According to r2SCAN, As2 Bi2 Pd7 Sn1 [I4/mmm, No. 139] has a minimum palladium–arsenic bond distance d_min of 2.43 Å, a minimum palladium–bismuth bond distance d_min of 2.80 Å and a minimum palladium–tin bond distance d_min of 2.80 Å.
According to r2SCAN, Au5 Ru1 Zn6 [Cmmm, No. 65] has a Fermi-level density of states g(EF) in the presence of SOC of 0.34 per eV per atom.